Calculated properties

crystal, symmetry, theory, result
V7Si, I4/mmm, r2SCAN meta-GGA, volume of the unit cell 209.8 Å³; number of formula units Z 2
Ag₄AuSn, "C2, No. 5", BEEF-vdW, volume of the unit cell 234.4 Å³; number of atoms in the cell 12; volume per atom 19.54 Å³